Simulation summary

Calculations on InCrF6 (space group C2/m) with r2SCAN+U+rVV10 yield a distance to the convex hull of 66 meV atom⁻¹ and a mass per unit volume of 4.65 g/cm3.
With at 10600 nm, r2SCAN carried to HSE06's gap by Miller's rule, we obtain for Zn2SnSe4 (space group I-42m) (wavelength: 10600) a largest effective nonlinear optical coefficient d_eff under phase matching at 10600 nm of 37.09 pm/V, a NLO FOM d²/n³ (phase-matched, 10600 nm) of 87.43 pm²/V², a powder SHG coefficient at 10600 nm of 32.68 pm/V and a maximum second-order NLO coefficient d with the second harmonic co-polarized with the 10600 nm pump of 44.65 pm/V.
Calculations on FePd5 (space group P-62m) with r2SCAN meta-GGA yield a magnetic moment per atom of 0.83 Bohr magnetons per atom.
With r2SCAN with spin–orbit coupling, we obtain for ScHfFe2 (space group P4/mmm) a MCA constant of -4.70 MJ/m³ and a MCA energy of -0.96 meV per magnetic atom.
Calculations on NbWIr6 (space group P-6m2) with r2SCAN meta-GGA yield an average interband ε₂ between 800 and 2500 nm of 29.
With r2SCAN meta-GGA, we obtain for ZrTiN (space group C2/m) an imaginary part of the dielectric constant due to interband transitions at 0.5 eV of 42, an imaginary part of the dielectric constant due to interband transitions at 0.75 eV of 31, an imaginary part of the dielectric constant due to interband transitions at 1 eV of 27, an imaginary part of the dielectric constant due to interband transitions at 1.25 eV of 22, an imaginary part of the dielectric constant due to interband transitions at 1.5 eV of 20 and an imaginary part of the dielectric constant due to interband transitions at 2 eV of 17.
With r2SCAN meta-GGA, we obtain for Zr4Au3 (space group I4/mmm) an unscreened Drude plasma energy of 3.75 eV, a lowest unscreened intraband plasma energy over electric-field directions of 3.12 eV, an energy of the lowest plasmon mode of 13.49 eV, a solar-weighted absorptance of an optically thick sample of 43 %, a T_lum (film thickness 10 nm) of 20 % and a spectral extent of optical hyperbolicity of 0.00 eV.
With r2SCAN meta-GGA, we obtain for YGa3Al2 (space group C2/c) an intraband plasma frequency of 4.69 eV, a Fermi velocity v_F (rms) of 8.11 ×10⁵ m/s, an electrical resistivity times electron MFP of 19.4 ×10⁻¹⁶ Ω m², a minimum plasma frequency of 4.11 eV, a plasma frequency along the direction where it is highest of 5.11 eV and a ρλ product along the best axis of 16.4 ×10⁻¹⁶ Ω m².
Calculations on conduction electrons in Sr4MgSi2N6 (space group Fddd) with HSE06 with spin–orbit coupling yield a thermopower S with 1e+18 carriers/cm³ at 600 K of -458 uV/K, a thermopower S with 1e+19 carriers/cm³ at 600 K of -264 uV/K, a thermopower S with 1e+20 carriers/cm³ at 600 K of -105 uV/K and a thermopower S with 1e+21 carriers/cm³ at 600 K of -56 uV/K.
Calculations on Y4SnAsTe2 (space group P2/m) with r2SCAN+rVV10 yield a single-crystal elastic constant C11 of 121 GPa, a single-crystal elastic constant C12 of 34.6 GPa, a single-crystal elastic constant C13 of 45.6 GPa, a single-crystal elastic constant C22 of 121 GPa, a single-crystal elastic constant C23 of 46.5 GPa and a single-crystal elastic constant C33 of 104 GPa.
Calculations on ordered W0.875Mo0.125Se2 (space group P-6m2) (at 600 K) with r2SCAN+rVV10 yield a median free path ℓ of the phonons that carry heat of 86 nm, a median phonon group velocity (heat-carrying modes) of 2.7 km s⁻¹ and a median relaxation time of heat-carrying phonons of 27 ps.
Calculations on Ba2La4Sb3N2 (space group I4/mmm) with r2SCAN+rVV10 yield a volume-normalized absorption cross section of a small nanosphere in water (400–700 nm) of 8.6 μm²/μm³ and a volume-normalized absorption cross section of a small nanosphere in water (700–1350 nm) of 3.1 μm²/μm³.
With DFT (PBEsol), we obtain for InAlAs2 (space group P3m1) a calculated electronic band gap of 0.53 eV.
With r2SCAN meta-GGA, we obtain for ScAuGa (space group C2/m) a mass per unit volume of 9.370 g/cm3, a mean nearest-neighbour distance of 2.644 Å, an a-axis lattice constant of 10.07 Å, a cell parameter along the b axis of 4.355 Å, a length of lattice vector c of 6.664 Å and a conventional-cell β of 130.9 °.
Calculations on Rh3Pt7 (space group C2/m) with r2SCAN meta-GGA yield a N(E_F) with SOC of 1.45 per eV per atom and a cohesive energy with SOC of 5.20 eV/atom.
Calculations on AgPt2S4 (space group P2/m) with r2SCAN with spin–orbit coupling (remark: The undoped crystal's own electrons and holes change the coefficient by 10 μV/K or more up to 10¹⁸ per cm³ at 600 K and up to 10¹⁹ at 900 K, and the second set's often at heavier doping and lower temperature too. Those values, of which some even have their sign reversed, hang on the gap, and on giving electrons and holes the same relaxation time. r2SCAN usually makes a gap too narrow. HSE06 gives these bands a gap of 1.12 eV) yield a Seebeck coefficient along the most conductive principal axis at 300 K without doping of -16 uV/K, a Seebeck coefficient along the most conductive principal axis at 600 K without doping of -69 uV/K, a Seebeck coefficient along the most conductive principal axis at 900 K without doping of -226 uV/K, a S (undoped, second-best conducting axis, 300 K) of -672 uV/K, a S (undoped, second-best conducting axis, 600 K) of -379 uV/K and a S (undoped, second-best conducting axis, 900 K) of -298 uV/K.